DFT results

DFT (r2SCAN) gives a neutral Ti-on-Rh antisite in TiRhCo2 in P4/mmm (32-atom cell, from the pure elements) (remark: doubtful: the cells may be in different spin or electronic states, so their differences needn't come from the stated change) an energy of formation of 0.49 eV.
DFT (PBEsol) predicts that a neutral O vacancy (V_{O}) (site 1 of 3) in YGaO3 in C2/c (40-atom supercell, referenced to the pure elements) has an energy of formation of 5.00 eV.
DFT (r2SCAN) predicts that a neutral O vacancy (V_{O}) in Ga2GeO4 in Ama2 (lattice site 4a (0 0 0.11), μ_O at the O-rich limit) has an energy of formation of 3.26 eV.
DFT (r2SCAN) predicts that a neutral S vacancy (V_{S}) in AgZnAsS3 in Cc (lattice site 4a (0.38 0.37 0.15), μ_S at the S-rich limit) has an energy of formation of 1.85 eV.
DFT (r2SCAN) predicts that a neutral Mg vacancy (V_{Mg}) (next to 12 Mg) in Mg14InBi in P-6m2 (48-atom supercell, referenced to the pure elements) (remark: doubtful) has an energy of formation of 0.85 eV.
DFT (r2SCAN) predicts that a neutral S vacancy (V_{S}) in Sc7SiS5 in Cmcm (S-rich) has an energy of formation of 4.29 eV.
r²SCAN+D3(BJ) predicts that the neutral Na self-interstitial (Na_{i}) in RbNaIrF6 in P312 (27-atom supercell, referenced to the pure elements) has an energy of formation of -3.19 eV.
PET-OMat-S (machine-learned potential) gives neutral antisite S on the W sublattice (S_{W}) (site 2 of 2) in ordered TaWS1.5Se2.5 in P3m1 (36-atom supercell, referenced to the pure elements) (remark: doubtful: it includes the strain energy of another functional's geometry) an energy of formation of 4.67 eV.
DFT (PBEsol) predicts that a neutral Ti vacancy (site 1 of 3) in Hf5Ti3C8 in P1 (48-atom cell, from the pure elements) has an energy of formation of 9.46 eV.
r²SCAN+rVV10 predicts that a neutral Bi vacancy (V_{Bi}) in BiSb3S6 in P21/m (Bi-rich) has an energy of formation of 2.75 eV.
SevenNet-0+D3(BJ) (machine-learned potential) predicts that a neutral Na vacancy (V_{Na}) (4-fold site) in Na2MgAlF7 in Imma (44-atom supercell, referenced to the pure elements) has an energy of formation of 5.18 eV.
DFT (r2SCAN) predicts that a neutral Cr vacancy (V_{Cr}) in Cr2NiB2 in Immm (Cr-rich) has an energy of formation of 3.01 eV.